DFT results

Hg<sub>3</sub>PtBa<sub>4</sub> (Im-3m) (wavelength: 800, thickness: 10) was studied in PBEsol, for the best-conducting or the mean polarisation, where its lowest plasmon excitation energy (polarization-averaged or polarized along the best-conducting direction) equals 8.10 eV.
Within r2SCAN, for the best-conducting or the mean polarisation, CoLuC (P4<sub>2</sub>/mmc) is found to have a lowest plasmon excitation energy (polarization-averaged or polarized along the best-conducting direction) of 17.53 eV.
AgPdMg<sub>2</sub> (Fm-3m) (wavelength: 633, thickness: 10) was studied in PBEsol, for the best-conducting or the mean polarisation (remark: above a zero of ε1 at 7.45 eV that is too damped to count), where its lowest plasmon excitation energy (polarization-averaged or polarized along the best-conducting direction) equals 13.37 eV.
MoBaN<sub>2</sub> (P4/nmm) was studied in r2SCAN, for the best-conducting or the mean polarisation (remark: above a zero of ε1 at 0.55 eV that is too damped to count), where its lowest plasmon excitation energy (polarization-averaged or polarized along the best-conducting direction) equals 12.06 eV.
Within r2SCAN, for the best-conducting or the mean polarisation, half-Heusler MgPdSb (F-43m) is found to have a lowest plasmon excitation energy (polarization-averaged or polarized along the best-conducting direction) of 2.12 eV.
CsCl-type SnSb was studied in r2SCAN, for the best-conducting or the mean polarisation, where its lowest plasmon excitation energy (polarization-averaged or polarized along the best-conducting direction) equals 14.84 eV.
layered TiLiO<sub>2</sub> was studied in r2SCAN, for the best-conducting or the mean polarisation, where its lowest plasmon excitation energy (polarization-averaged or polarized along the best-conducting direction) equals 2.13 eV.
Within r2SCAN, for the best-conducting or the mean polarisation, Mo<sub>6</sub>LuSe<sub>8</sub> (R-3) (remark: above a zero of ε1 at 0.45 eV that is too damped to count) is found to have a lowest plasmon excitation energy (polarization-averaged or polarized along the best-conducting direction) of 21.72 eV.
Within r2SCAN, for the best-conducting or the mean polarisation, AlAgMg (Amm2) is found to have a lowest plasmon excitation energy (polarization-averaged or polarized along the best-conducting direction) of 11.73 eV.
BaNaPo<sub>3</sub> (Cmcm) was studied in r2SCAN+rVV10, for the best-conducting or the mean polarisation (remark: above a zero of ε1 at 3.99 eV that is too damped to count), where its lowest plasmon excitation energy (polarization-averaged or polarized along the best-conducting direction) equals 11.14 eV.